First-principles data

Q: What does r2SCAN+rVV10 give for R-3c Cr2O3(0001) on R-3c Fe2O3(0001)?
A: The ideal work of separation is 3.46 J/m^2, the shortest distance across the interface is 2.04 Å and the interface dipole is 0.76 eV.

Task: estimate the r2SCAN+rVV10 result for tetragonal Sn(100) on a tetragonal AlInAs2(100) [zincblende (110)] substrate (remark: this method failed a lab check: work of separation).
Answer: ideal work of separation 0.746 J/m^2